Simulation summary

We ran r2SCAN, by a search for non-collinear orders on NaMnInS<sub>3</sub> (sodium manganese indium sulfide) (space group R3m, #160) and found that its net moment μ<sub>net</sub> with unconstrained spin directions is 0.00 μB per formula unit. We ran r2SCAN, by a search for non-collinear orders on the Ir-Mn-Al compound Ir<sub>2</sub>MnAl (space group P4/mmm, #123) and found that its net moment μ<sub>net</sub> with unconstrained spin directions is 0.00 μB per formula unit.